DFT results

LuB4 [P4/mbm] was studied in DFT-r2SCAN, where its 5d-projected local density of states at the Fermi level per eV per lutetium atom equals 0.20, its 4f-projected local density of states at the Fermi level per eV per lutetium atom equals 0.003 and its 2p-projected local density of states at the Fermi level per eV per boron atom equals 0.051.